Task: estimate the r2SCAN with HSE06 band edges result for a Li interstitial defect (Li_i) in AgCoO2 (silver cobalt oxide) in P63/mmc, no. 194 (at the allowed chemical potentials that minimize its formation energy) (remark: further charges may be stable).
Answer: defect formation energy ΔHD,q (q = +1, EF = EV) 0.90 eV